r²SCAN+rVV10 predicts that tantalum niobium silicide (Ta2NbSi) [Ama2, #40] has a unit cell volume (16 atoms) of 263.0 Å³.